With Boltzmann equation in r2SCAN, with Te's mass set to 79, we obtain for cubic Cu4TiTe4 in #215 (temperature: 300, mass of: Te, mass: 79.0) an off-diagonal share of the phonon thermal conductivity at room temperature from r2SCAN Boltzmann transport with one atomic species assigned a different mass of 2 %, a relative weight of four-phonon processes in the scattering of heat-conducting phonons at room temperature after changing the mass of one atomic species (r2SCAN Boltzmann transport) of 11 %, a phonon MFP at 50% κ_L accumulation at room temperature from the r2SCAN BTE with the atomic mass of one element modified of 146.3 nm, a lattice thermal conductivity along the a axis at room temperature from the Boltzmann transport equation in r2SCAN with the atomic mass of one element changed of 5.10 W/mK, a b-axis lattice thermal conductivity at room temperature (BTE, r2SCAN) with the atomic mass of one element changed of 5.10 W/mK and a lattice thermal conductivity along the c axis at room temperature (BTE, r2SCAN, one element's mass modified) of 5.10 W/mK.

With Boltzmann equation in r2SCAN+rVV10, with K's mass set to 23, we obtain for rhombohedral KLaSe2 in #166 (temperature: 300, mass of: K, mass: 23.0) an off-diagonal share of the phonon thermal conductivity at room temperature from r2SCAN Boltzmann transport with one atomic species assigned a different mass of 2 %, a relative weight of four-phonon processes in the scattering of heat-conducting phonons at room temperature after changing the mass of one atomic species (r2SCAN Boltzmann transport) of 12 % and a phonon MFP at 50% κ_L accumulation at room temperature from the r2SCAN BTE with the atomic mass of one element modified of 28.1 nm.